Simulation summary

orthorhombic Cs2S3 (space group Cmc21, #36) by derived from HSE06, and from the study of self-trapping (r2SCAN, with the carrier's self-interaction removed), with any spin-orbit correction → theoretical bandgap with any SOC correction, minus the depth of the electron polaron level 0.71 eV
SrW2O6 (space group C2/m) by derived from HSE06, and from the study of self-trapping (r2SCAN, with the carrier's self-interaction removed), with any spin-orbit correction → theoretical bandgap with any SOC correction, minus the depth of the electron polaron level 1.43 eV